1. Ag5O9S2 (I4mm): r2SCAN unit cell volume 453.4 Å³, number of atoms in the cell 32